DFT-r2SCAN run on full-Heusler Fe2NbAl (Fm-3m) finished: S_vib(50 K) = 2.0 J/(mol K), S_vib(100 K) = 15.6 J/(mol K), S_vib(200 K) = 54.8 J/(mol K), S_vib(298 K) = 87.2 J/(mol K), S_vib(600 K) = 152.0 J/(mol K), S_vib(1000 K) = 201.6 J/(mol K)